Calculated properties

| formula | symmetry | system | measured | method | remark | result |
|---|---|---|---|---|---|---|
| AlAu6Ba2Tl5 | No. 6 | - | - | r2SCAN | - | theoretical density 11.66 g cm⁻³; mean nearest-neighbour (NN) spacing 2.877 Å; cell length a 8.083 Å; b-axis length 4.693 Å; cell parameter along the c axis 9.409 Å; interaxial angle β in the conventional cell 91.67 ° |
| TaW4 | I4/m | - | - | HSE06 | - | minimum optical phonon frequency ω_min at the Γ point (imaginary modes negative) 152.1 1/cm |
| CFKO3Sr | No. 187 | - | - | r2SCAN | - | Fröhlich coupling constant α for electrons 6.05; α_h 12.8; average longitudinal optical (LO) phonon energy 33 meV |
| AlIn4N5(100) surface | No. 119 | d_slab = 6.9 Å | - | HSE12 | doubtful: the cells may differ in a second way, such as a distortion that only some of them made, so their differences needn't come from the stated change | surface ionization potential 5.97 eV |
| Al(001)–C(111) (diamond type) interface | - | - | Al on C (graphite): work of adhesion = 0.07 J/m² (1073 K, liquid metal, contact angle) | r2SCAN+rVV10 | this method failed its lab check | separation work 0.98 J m⁻²; work of adhesion W_ad (at most 2γ_metal) 0.98 J m⁻²; Young–Dupré contact angle 100 ° |
| Cl6Na2RbSc | No. 5 | - | - | r2SCAN+rVV10 | - | magnitude of C_Q(Sc) 0.548 MHz; highest nuclear quadrupole resonance frequency of scandium 0.117 MHz |
| BrGaPo | No. 14 | point defect Sn_Ga | - | r2SCAN+rVV10 with HSE06 band edges | - | photoluminescence linewidth at room temperature for recombination of a valence-band hole with the defect in charge state 0 0.38 eV |
| BiSiTe3 | No. 162 | - | - | r2SCAN shifted to the HSE06 gap with spin–orbit coupling | - | calculated onset–gap separation (E_onset − E_gap) 0.29 eV; direct absorption edge (α = 10 μm⁻¹) 1.29 eV; linear absorption coefficient (direct transitions, 589 nm) 50 per μm; ideal PCE at 0.5 μm absorber thickness (direct transitions only) 10.9 % |
| NaBrO3 | P213 | - | - | r2SCAN | signs depend on the cell's orientation | 41 component of the linear electro-optic tensor r -1.17 pm/V |
| Cs(100) on a ThRh3(100) substrate | - | - | - | r2SCAN+rVV10 | - | ideal work of separation (W_sep) 1.49 J m⁻²; shortest distance across the interface 3.22 Å; junction contact potential -2.86 eV |
| InSiZr6 | No. 200 | - | - | r2SCAN | - | mean atomic volume 21.3 Å3/atom |
| Ba2OSe | No. 129 | - | - | r2SCAN+rVV10 and r2SCAN | - | Fröhlich coupling constant α for electrons 2.59; E_b (electron polaron) 78 meV; polaronic electron mass 0.80 m0; α_h 5.41; hole polaron stabilization energy 171 meV; average longitudinal optical (LO) phonon energy 29 meV |
| Sr2LaAg2 | P4/mbm | - | - | r2SCAN | - | partial DOS of Sr 4d states at E_F per eV and Sr atom 0.57; partial DOS of La 5d states at E_F per eV and La atom 1.83; partial DOS of La 4f states at E_F per eV and La atom 0.16; partial DOS of Ag 4d states at E_F per eV and Ag atom 0.028 |
| CrP2S6 | R3 | at 300 K | - | r2SCAN+rVV10 | - | median phonon mean free path for heat conduction 55 nm; median group velocity of heat-carrying phonons 2.9 km s⁻¹; median relaxation time of heat-carrying phonons 16 ps |
| CaSbSr | No. 139 | at 600 kelvin | - | r2SCAN+rVV10 | - | phonon thermal conductivity along the a axis 2.4 W/m-K; b-axis lattice thermal conductivity 2.4 W/m-K; LTC along the c-axis 1.4 W/m-K |
| Ca3AgSn | Cmcm | - | - | r2SCAN | - | resistivity × MFP, worst axis 53.3 ×10⁻¹⁶ Ω m² |
| B6CaCrV | No. 44 | ε_biax = -1.6% in the (001) plane | - | HSE06 | - | mean atomic volume 9.0 Å3/atom |
| L12 Pd3Au | Pm-3m | - | - | r2SCAN | - | plasma energy 6.16 eV; root-mean-square Fermi velocity 4.82 ×10⁵ m/s; interconnect figure of merit ρλ 7.98 ×10⁻¹⁶ Ω m²; current spin polarisation P 4 % |
| Ba2O21Ta6Te2(001) surface | No. 12 | terminated by half a plane of O, with Ba beneath | - | r2SCAN | - | E_SS − E_V (filled surface states) 0.12 eV; direction-averaged surface stress (tensile positive) -0.7 N/m |
| Sr2SnBi2 | P4/mbm | - | - | r2SCAN+rVV10 | - | bandwidth of hyperbolic dispersion 0.00 eV; mean imaginary dielectric constant ε₂ due to interband transitions at wavelengths of 800 to 2500 nm 18 |
| AuF4K | No. 140 | - | - | r2SCAN | - | average QTAIM charge of K 0.92 e; average QTAIM charge of Au 1.55 e; average QTAIM charge of F -0.62 e |
| Ba2YGeS5 | Cmc21 | - | - | r2SCAN+rVV10 | - | electric field gradient (EFG) V_zz at yttrium nuclei 5.00 ×10²¹ V/m²; EFG asymmetry parameter η at the Y site 0.54; electric field gradient (EFG) V_zz at germanium nuclei -9.16 ×10²¹ V/m²; EFG asymmetry parameter η at the Ge site 0.54; magnitude of C_Q(Ge) 43.4 MHz; highest nuclear quadrupole resonance frequency of germanium 7.06 MHz |
| Pd8Sn2Te | I4/mmm | - | - | r2SCAN | - | average QTAIM charge of Pd -0.24 e; average QTAIM charge of Sn 0.83 e; average QTAIM charge of Te 0.27 e |
| Al2Br8GaIn | No. 164 | - | - | r2SCAN with spin–orbit coupling | - | VB spin splitting 0.00 meV; linear-in-k valence-band spin-splitting parameter 0.00 eV Å; conduction-electron spin splitting 0.00 meV; conduction-band spin-splitting coefficient α 0.00 eV Å |
| C10H11NO4S | No. 2 | - | - | r2SCAN+rVV10 | - | enthalpy of formation -0.23 eV atom⁻¹ |
| Pd3Rb2Se4 | No. 70 | point defect F_Se, under the most favorable growth conditions for the defect | - | r2SCAN+rVV10 with HSE06 band edges | - | formation energy with the Fermi level at midgap 2.12 eV |
| BBrMg2N2(001) surface | No. 15 | - | - | r2SCAN | - | surface ionization potential 6.03 eV |
| AsKSn | No. 186 | - | - | r2SCAN+rVV10 | - | electron mass m* in the basal (ab) plane 0.11 m0; electron effective mass along [001] 0.17 m0 |
| AlNbRu2 | No. 225 | - | - | HSE06 with spin–orbit coupling | - | 300 K thermoelectric power (TEP) without doping -134 μV/K; 600 K thermoelectric power (TEP) without doping -47 μV/K; 900 K thermoelectric power (TEP) without doping -10 μV/K |
| HfSc3Y | No. 51 | - | - | r2SCAN | - | Y 4d electron count per atom (filled states) 2.4; barycentre of the filled part of the Y 4d band referenced to the Fermi energy -1.07 eV; Sc 3d electron count per atom (filled states) 1.9; barycentre of the filled part of the Sc 3d band referenced to the Fermi energy -0.85 eV; Hf 5d electron count per atom (filled states) 2.9; barycentre of the filled part of the Hf 5d band referenced to the Fermi energy -1.01 eV |
| amorphous Al67Mg24Si9 oxide | - | - | - | r2SCAN+rVV10 | a learned potential made the glass | density (d) 3.017 g cm⁻³; Young's modulus 137.826 GPa; mean number of nearest neighbours around a cation 4.510; bond length (mean) 1.846 Å; ΔE_form -3.142 eV atom⁻¹ |
| Ni2O7PV | No. 8 | at 600 kelvin | - | r2SCAN+U | - | intragranular κ_lat along the a axis (grain size 100 nm) 2.0 W/m-K; b-axis lattice thermal conductivity of a single 100 nm grain 1.7 W/m-K; lattice thermal conductivity κ_L of an individual 100 nm crystallite along the c axis 1.9 W/m-K |